Simulation summary

| Compound | Space group | Case | Method | W$_{ad}$ on Ag(001) (r²SCAN+rVV10) [J m⁻²] | Adhesion-to-cohesion ratio for contact with silver (001) at the r²SCAN-rVV10 level |
|---|---|---|---|---|---|
| BiScHf2O8 | P2 | partner: Ag(001) | r2SCAN+rVV10 | 1.65 | 0.65 |